Crystal; Space group; Method; Result
Rb6Au2I3Cl; C2/m, No. 12; r²SCAN+rVV10; "cell volume V 1040 Å³; number of formula units Z 2"
Mo3Al2GeSi3; C2, No. 5; DFT-r2SCAN; unit cell volume (18 atoms) 254.7 Å³
ZrHf3Si4; Pc, No. 7; DFT-r2SCAN; unit-cell volume (16 atoms) 273.2 Å³
TaNbP2; Pmm2, No. 25; optB88-vdW; "cell volume 129.6 Å³; number of formula units Z 2"
Ra4ThHg5; P4/mmm, No. 123; DFT-r2SCAN; volume of the unit cell (10 atoms) 360.7 Å³
TiRu7; P-6m2, No. 187; DFT-PBEsol; "unit cell volume 108.7 Å³; number of atoms in the cell 8"
Ba4PdGa3; Pmm2; DFT-r2SCAN; "unit cell volume (Z = 1) 272.2 Å³; volume per atom 34.02 Å³"
NH4CrCl3; Cc; r²SCAN+rVV10; "unit cell volume 990.0 Å³; number of atoms in the cell 72; volume per atom 13.75 Å³"
LaZnAlGaSn; P4mm, No. 99; DFT-r2SCAN; cell volume (Z = 4) 441.9 Å³
Pb5S2SeTe2; I4mm, No. 107; DFT-r2SCAN; unit-cell volume (20 atoms) 626.7 Å³
CsCl-type CaPd; -; BLYP; cell volume V (2 atoms) 46.31 Å³
o-silicon monophosphide; -; PBE+D3; "volume of the unit cell 943.2 Å³; number of formula units Z 24"
OsCl4 (osmium(IV) chloride); Cmmm, No. 65; r²SCAN+rVV10; "unit cell volume 232.1 Å³; number of formula units Z 2"
ZrIr2Cu; P4/mmm, No. 123; DFT-HSE06; unit cell volume (4 atoms) 59.77 Å³
Al2PbBr6; R3; DFT (LDA); cell volume (hexagonal axes, 27 atoms) 834.7 Å³
AgRh2S4; Fd-3m, No. 227; DFT-r2SCAN; "unit cell volume (Z = 8) 1027 Å³; volume per atom 18.34 Å³"
chalcopyrite silver aluminum ditelluride; -; SevenNet-l3i5+D3(BJ) (machine-learned potential); volume of the unit cell (Z = 4) 482.2 Å³
LiSiP; Imm2, No. 44; HSEsol; volume of the unit cell (24 atoms) 419.5 Å³
CuHg2AlS4; I-4, No. 82; DFT-r2SCAN; "unit-cell volume 349.0 Å³; number of formula units Z 2"
Lu15Ti7WO39(OH); P1, No. 1; r²SCANh; "unit-cell volume (64 atoms) 889.6 Å³; volume per atom 13.90 Å³"
InAl4P5; I-4, No. 82; DFT-r2SCAN; "unit cell volume 427.7 Å³; number of atoms in the cell 20; volume per atom 21.39 Å³"
Mg4GeSi; R-3m, No. 166; DFT-r2SCAN; "unit cell volume (hexagonal axes) 384.5 Å³; number of formula units Z 3"
CoTiAl; F-43m, No. 216; SevenNet-l3i5 (machine-learned potential); unit cell volume (12 atoms) 202.1 Å³
Tl3VSe4; I-43m, No. 217; PET-OMat-S (machine-learned potential); "cell volume V 495.4 Å³; number of formula units Z 2"